Computed values

orthorhombic BaCaSn intermetallic (Pnma) was studied in r2SCAN shifted to the HSE06 gap, where its calculated energy difference ΔE (absorption onset minus band gap) equals 0.07 eV, its lowest photon energy with direct absorption coefficient α_dir ≥ 10 μm⁻¹ equals 1.39 eV, its direct optical absorption coefficient α at λ = 589 nm equals 44 per μm and its photovoltaic efficiency limit of a 0.5 μm film from direct optical transitions equals 19.6 %. tetragonal TaV₂Al intermetallic (P4/mmm) was studied in DFT-r2SCAN, where its Ta 5d orbital occupancy per atom equals 4.2, its centre of gravity of the occupied Ta 5d states with respect to the Fermi energy equals -2.13 eV, its V 3d orbital occupancy per atom equals 3.9, its centre of gravity of the occupied V 3d states with respect to the Fermi energy equals -1.76 eV, its Al 3p orbital occupancy per atom equals 2.5 and its centre of gravity of the occupied Al 3p states with respect to the Fermi energy equals -2.84 eV. orthorhombic CuI₂Li₄N (Immm) was studied in rev-vdW-DF2, where its calculated E_g^dir equals 1.525 eV. cubic antiperovskite lithium oxide bromide was studied in DFT-r2SCAN, where its O 2p orbital occupancy per atom equals 5.5, its normalized first moment of the occupied O 2p projected density of states about the VBM equals -0.73 eV, its Br 4p orbital occupancy per atom equals 5.7 and its normalized first moment of the occupied Br 4p projected density of states about the VBM equals -3.16 eV. Within DFT-r2SCAN, monoclinic manganese scandium nitride MnScN₂ (C2/m) is found to have a net magnetization of 0.00 Bohr magnetons per atom. Within DFT-r2SCAN, the (010) surface of SrNb6O16 (Amm2) (ending in Nb2O2 over O) is found to have a calculated forbidden gap width at the crystal surface of 1.57 eV. Within r2SCAN+D4, triclinic B₂C₄ClF₂₇OSSi (P1) is found to have a bulk modulus K of 6 GPa. Ba4ZrSb4 (P-1) (temperature: 300) was studied in DFT-r2SCAN, where its r2SCAN-BTE phonon thermal conductivity at 300 K, maximised over all directions equals 0.55 W/(m K), its isotopically pure average lattice thermal conductivity at 300 K (r2SCAN, BTE) equals 0.47 W/(m K), its τ_4ph⁻¹/τ_tot⁻¹ for heat-carrying modes (r2SCAN-BTE, T = 300 K) equals 16.1 %, its phonon mean free path at 50% cumulative lattice thermal conductivity at 300 K (BTE, r2SCAN) equals 5.4 nm, its BTE-calculated LTC along the a axis at 300 K using r2SCAN equals 0.49 W/(m K) and its r2SCAN lattice thermal conductivity κ_L in the b direction at 300 K from the phonon Boltzmann equation equals 0.47 W/(m K). trigonal barium iron rhodium oxide BaFeRhO₆ (P312) was studied in DFT-HSE06, where its calculated band-gap energy equals 1.77 eV. Within r2SCAN+rVV10, triclinic C₁₄H₁₈Br₂HgN₂ (P1̄) is found to have an E_f of -0.12 eV/atom. orthorhombic Cu₂Zn₃ intermetallic (Fdd2) was studied in DFT-r2SCAN, where its nearest-neighbour bond length d(Cu–Zn) equals 2.50 Å. Within r2SCAN+U, tetragonal chromium rhodium oxide CrRhO₄ (I4₁md) is found to have a m(Cr) of 1.97 Bohr magnetons and a m(Rh) of -0.50 Bohr magnetons.